DFT results

compound	symmetry	functional	result
CdHgSe2	P-4m2	Stillinger-Weber (force field)	unit cell volume 111.7 Å³; number of formula units Z 1
cinnabar-phase HgSe	P3121	DFT (PBEsol)	unit cell volume (Z = 3) 138.4 Å³
trigonal AgNb₂Te₄	No. 156	vdW-DF3-opt2	unit cell volume (7 atoms) 181.1 Å³
orthorhombic NiGe	Pnma	MACE-MPA-0 (machine-learned potential)	unit cell volume 109.7 Å³; number of formula units Z 4
Hf4N3O	Cmmm	HSE03+SOC	unit cell volume 186.0 Å³; number of formula units Z 2; volume per atom 11.63 Å³
Cu3VSSe3	R3m	optB88-vdW	unit cell volume (hexagonal axes) 518.7 Å³; number of atoms in the cell 24; volume per atom 21.61 Å³
tetragonal Zn₁₈Ta₅	No. 123	DFT (r2SCAN)	unit cell volume (Z = 1) 340.9 Å³
β-Hf	-	DFT (r2SCAN)	unit cell volume (2 atoms) 44.27 Å³; volume per atom 22.14 Å³
hexagonal SnTa₄B₃	No. 194	DFT (r2SCAN)	unit cell volume (Z = 2) 225.4 Å³
monoclinic Zr₂P₃I₃	No. 6	PBE+D3(BJ)	unit cell volume 201.1 Å³; number of formula units Z 1
Ni3CuAl2	Cmmm	DFT (r2SCAN)	unit cell volume (Z = 2) 137.5 Å³; volume per atom 11.46 Å³
MgInBi	F-43m	DFT (PBEsol)	unit cell volume 343.8 Å³; number of atoms in the cell 12